Computed values

[DFT (LDA)] LaYSn6 [Fm-3m] (remark: doubtful: it includes the strain energy of another functional's geometry): energy of mixing ΔE_mix (reference states: LaSn3 and YSn3, both in space group Pm-3m) = 6.361 meV/atom